First-principles data

Calculations on TaTiS4 in C2/m with r²SCAN+rVV10 yield an energy above the convex hull of 1 meV atom⁻¹, a cohesive energy Ec of 5.63 eV per atom, a DOS at the Fermi level of 0.37 per eV per atom, a γ_band of 5.28 mJ/(mol K²), a ρ of 5.10 g/cm3 and a formation energy per atom including spin-orbit coupling of -1.365 eV per atom. With r2SCAN, we obtain for Au2Sr4O in I4/mmm an energy above the convex hull of 72 meV atom⁻¹, a cohesive energy Ec of 3.68 eV per atom, a DOS at the Fermi level of 0.37 per eV per atom, a γ_band of 6.09 mJ/(mol K²), a ρ of 6.32 g/cm3 and a formation energy per atom including spin-orbit coupling of -1.279 eV per atom. With r2SCAN, we obtain for Al2Au3Cu4 in P-1 an energy above the convex hull of 25 meV atom⁻¹, a cohesive energy Ec of 3.87 eV per atom, a DOS at the Fermi level of 0.29 per eV per atom, a γ_band of 6.12 mJ/(mol K²), a ρ of 11.75 g/cm3 and a formation energy per atom including spin-orbit coupling of -0.219 eV per atom. With r²SCAN, harmonic, at constant volume, we obtain for Li2Cd2O3 in R-3m a CV(298 K) from r2SCAN harmonic phonons of 141.4 J/(mol K). Calculations on Zn6Au8Mn in R-3 with r2SCAN yield an energy above the convex hull of 75 meV atom⁻¹, a cohesive energy Ec of 2.80 eV per atom, a DOS at the Fermi level of 0.28 per eV per atom, a γ_band of 10.1 mJ/(mol K²), a ρ of 12.75 g/cm3 and a formation energy per atom including spin-orbit coupling of -0.179 eV per atom. With PBEsol, we obtain for Al5PtTi in P4/mmm a softest optical mode frequency at q = 0 (negative if unstable) of 128.0 cm⁻¹, an average linear thermal expansion coefficient at 300 K of 10.55 ppm/°C, a Gruneisen gamma at 300 K of 1.652, a Cp (300 K) of 161.21 J/(mol K) and a S(298.15 K) of 187.32 J/(mol K). Calculations on ReVSe3Te in Pm (biaxial ε∥ = -2%, (001) plane) with PBEsol+DMFT yield a coefficient of the T-linear term in the electronic heat capacity of 4.368 mJ/(mol K²). With r²SCAN+rVV10, we obtain for Bi4SnSr in C2/m an energy above the convex hull of 121 meV atom⁻¹, a cohesive energy Ec of 2.84 eV per atom, a DOS at the Fermi level of 0.34 per eV per atom, a γ_band of 4.80 mJ/(mol K²), a ρ of 8.57 g/cm3 and a formation energy per atom including spin-orbit coupling of -0.240 eV per atom. With PBEsol+DMFT, we obtain for CoCaSb2 in P4/nmm a coefficient of the T-linear term in the electronic heat capacity of 12.908 mJ/(mol K²). Calculations on glassy Ge28Ga17Se55 with r²SCAN+rVV10 (remark: a learned potential made the glass) yield a vibrational contribution to the entropy at 300 K of 4.71 k_B per atom and a phonon zero-point energy of 27.2 meV atom⁻¹. Calculations on In8SbAs7 in F-43m with r²SCAN+rVV10 yield a molar heat capacity at constant volume at 50 K of 154 J/(mol K), a molar heat capacity at constant volume at 100 K of 277 J/(mol K), a molar heat capacity at constant volume at 200 K of 360 J/(mol K), a molar heat capacity at constant volume at 298 K of 381 J/(mol K), a molar heat capacity at constant volume at 600 K of 394 J/(mol K) and a molar heat capacity at constant volume at 1000 K of 397 J/(mol K). With r2SCAN, we obtain for LaPtP in I41md an energy above the convex hull of 0.0 meV atom⁻¹, a cohesive energy Ec of 5.88 eV per atom, a DOS at the Fermi level of 0.41 per eV per atom, a γ_band of 2.88 mJ/(mol K²), a ρ of 9.52 g/cm3 and a formation energy per atom including spin-orbit coupling of -1.536 eV per atom. With PBEsol+DMFT, we obtain for AlNi5 in P-62m a coefficient of the T-linear term in the electronic heat capacity of 39.846 mJ/(mol K²). With PBEsol, we obtain for SiGe in P-6m2 a softest optical mode frequency at q = 0 (negative if unstable) of 66.55 cm⁻¹, an average linear thermal expansion coefficient at 300 K of 3.861 ppm/°C, a linear thermal expansivity normal to the c-axis at 300 K of 3.646 ppm/°C, an αc at 300 K of 4.292 ppm/°C, a Gruneisen gamma at 300 K of 0.557 and a Cp (300 K) of 43.18 J/(mol K). Calculations on triuranium octoxide (U3O8) in Cmcm with r²SCAN+U yield a molar heat capacity at constant volume at 50 K of 46 J/(mol K), a molar heat capacity at constant volume at 100 K of 114 J/(mol K), a molar heat capacity at constant volume at 200 K of 191 J/(mol K), a molar heat capacity at constant volume at 298 K of 226 J/(mol K), a molar heat capacity at constant volume at 600 K of 260 J/(mol K) and a molar heat capacity at constant volume at 1000 K of 268 J/(mol K). Experiment gives U3O8 (Amm2) a heat capacity of 59.8 cal/(mol K) (276 to 314 K). With r2SCAN, we obtain for VRhAl5 in P4/mmm an energy above the convex hull of 73 meV atom⁻¹, a cohesive energy Ec of 4.51 eV per atom, a DOS at the Fermi level of 0.38 per eV per atom, a γ_band of 6.37 mJ/(mol K²) and a ρ of 4.37 g/cm3. With PBEsol+DMFT, we obtain for Ir2Ti2Lu in Fmmm a coefficient of the T-linear term in the electronic heat capacity of 12.770 mJ/(mol K²). Calculations on Ti2IrSi3 in P4/mmm with PBEsol+DMFT yield a coefficient of the T-linear term in the electronic heat capacity of 6.378 mJ/(mol K²). With PBEsol+DMFT, we obtain for Al3CuRh2 in P4/mmm a coefficient of the T-linear term in the electronic heat capacity of 3.576 mJ/(mol K²). Calculations on PbGeSi2O8 in Immm with PET-OMAD-S (machine-learned potential) yield a softest optical mode frequency at q = 0 (negative if unstable) of 92.73 cm⁻¹, an average linear thermal expansion coefficient at 300 K of 6.803 ppm/°C, a Gruneisen gamma at 300 K of 1.514, a Cp (300 K) of 208.4 J/(mol K) and a S(298.15 K) of 176.9 J/(mol K). Calculations on Sr2Zn5Ge3 in Ibam with r2SCAN yield an energy above the convex hull of 6 meV atom⁻¹, a cohesive energy Ec of 2.67 eV per atom, a DOS at the Fermi level of 0.25 per eV per atom, a γ_band of 5.9 mJ/(mol K²) and a ρ of 6.00 g/cm3. With r2SCAN, we obtain for Ca2Sr3Ba in Cmcm an energy above the convex hull of 78 meV atom⁻¹, a cohesive energy Ec of 1.86 eV per atom, a DOS at the Fermi level of 0.62 per eV per atom, a γ_band of 8.76 mJ/(mol K²) and a ρ of 2.50 g/cm3. With r2SCAN, we obtain for Bi2CuZr6 in P-62m an energy above the convex hull of 0.0 meV atom⁻¹, a cohesive energy Ec of 5.10 eV per atom, a DOS at the Fermi level of 0.76 per eV per atom, a γ_band of 16.02 mJ/(mol K²), a ρ of 8.46 g/cm3 and a formation energy per atom including spin-orbit coupling of -0.349 eV per atom. Calculations on Ni2Y7Se2 in Imm2 with PBEsol+DMFT yield a coefficient of the T-linear term in the electronic heat capacity of 20.06 mJ/(mol K²). Calculations on CoAl5Ta2 in Cmmm with PBEsol+DMFT (remark: not the ground state) yield a coefficient of the T-linear term in the electronic heat capacity of 37.008 mJ/(mol K²). Calculations on Cu2SiSeS2 in Imm2 with r2SCAN yield a molar heat capacity at constant volume at 50 K of 39.6 J/(mol K), a molar heat capacity at constant volume at 100 K of 79.2 J/(mol K), a molar heat capacity at constant volume at 200 K of 118.2 J/(mol K), a molar heat capacity at constant volume at 298 K of 133.2 J/(mol K), a molar heat capacity at constant volume at 600 K of 145.2 J/(mol K) and a molar heat capacity at constant volume at 1000 K of 148.2 J/(mol K). With r2SCAN, we obtain for Y4GeAsSe2 in P2/m an energy above the convex hull of 0.0 meV atom⁻¹, a cohesive energy Ec of 5.36 eV per atom, a DOS at the Fermi level of 0.22 per eV per atom, a γ_band of 4.08 mJ/(mol K²) and a ρ of 5.55 g/cm3. With r2SCAN, we obtain for LiSr6Tl in I4/mmm an energy above the convex hull of 18 meV atom⁻¹, a cohesive energy Ec of 1.95 eV per atom, a DOS at the Fermi level of 0.45 per eV per atom, a γ_band of 8.48 mJ/(mol K²), a ρ of 3.36 g/cm3 and a formation energy per atom including spin-orbit coupling of -0.160 eV per atom. Calculations on GaScO3 in P63cm with r2SCAN yield a phonon entropy Sph(50 K) of 2.0 J/(mol K), a phonon entropy Sph(100 K) of 14.0 J/(mol K), a phonon entropy Sph(200 K) of 48.0 J/(mol K), a phonon entropy Sph(298 K) of 81.0 J/(mol K), a phonon entropy Sph(600 K) of 155.0 J/(mol K) and a phonon entropy Sph(1000 K) of 215.5 J/(mol K). Calculations on titanium aluminide (TiAl) in P63/mmc with PET-OMAD-S (machine-learned potential) yield a softest optical mode frequency at q = 0 (negative if unstable) of 133.7 cm⁻¹, an average linear thermal expansion coefficient at 300 K of 8.978 ppm/°C, a linear thermal expansivity normal to the c-axis at 300 K of 13.07 ppm/°C, an αc at 300 K of 0.795 ppm/°C, a Gruneisen gamma at 300 K of 1.034 and a Cp (300 K) of 46.04 J/(mol K). Experiment gives TiAl (P4/mmm) a linear thermal expansion coefficient of 10.8 10⁻⁶/K (298 K) and a heat capacity of 48.6 J/(mol K). Experiment gives TiAl (γ, P4/mmm) a linear thermal expansion coefficient of 11 10⁻⁶/K (polycrystal, 300 K). Calculations on Al3Co4Ge in P4/mmm (biaxial ε∥ = -3%, (001) plane) with PBEsol+DMFT yield a coefficient of the T-linear term in the electronic heat capacity of 18.872 mJ/(mol K²). With r2SCAN, we obtain for GaCo2Fe8 in C2/m an energy above the convex hull of 45 meV atom⁻¹, a cohesive energy Ec of 4.60 eV per atom, a DOS at the Fermi level of 0.45 per eV per atom, a γ_band of 11.7 mJ/(mol K²) and a ρ of 8.13 g/cm3.